First-principles data

Within r2SCAN, VMn3Ir4 (Pmmm) is found to have an elastic constant (C44) of 174 GPa, an elastic constant (C55) of 166 GPa and an elastic constant (C66) of 159 GPa.